Computed values

Cu3Au-type Mn<sub>3</sub>Ge was studied in r2SCAN meta-GGA, where its reflectance at a wavelength of 450 nm equals 50 %, its reflectance at a wavelength of 550 nm equals 57 %, its reflectance at a wavelength of 633 nm equals 53 % and its reflectance at a wavelength of 650 nm equals 52 %.

SrMg<sub>3</sub>Pt<sub>2</sub> in C2/m was studied in r2SCAN meta-GGA, where its reflectance at a wavelength of 450 nm equals 50 %, its reflectance at a wavelength of 550 nm equals 66 %, its reflectance at a wavelength of 633 nm equals 67 % and its reflectance at a wavelength of 650 nm equals 67 %.

Within r2SCAN meta-GGA, Ca<sub>3</sub>Pd<sub>2</sub>Ag<sub>3</sub> in P-62m is found to have a reflectance at a wavelength of 450 nm of 47 %, a reflectance at a wavelength of 550 nm of 62 %, a reflectance at a wavelength of 633 nm of 63 % and a reflectance at a wavelength of 650 nm of 62 %.

Within r2SCAN meta-GGA, Y<sub>2</sub>Pd<sub>2</sub>In in Cmmm is found to have a reflectance at a wavelength of 450 nm of 42 %, a reflectance at a wavelength of 550 nm of 48 %, a reflectance at a wavelength of 633 nm of 56 % and a reflectance at a wavelength of 650 nm of 57 %.